Computed values

Q: What does r²SCAN+rVV10 give for Y2PdTe (R3m)?
A: The reflection dip wavelength λ_dip is 540 nm and the minimum reflectance of the dip is 22 %.

Task: estimate the r²SCAN+rVV10 result for AuAlTe (C2/m).
Answer: reflection dip wavelength λ_dip 500 nm and minimum reflectance of the dip 42 %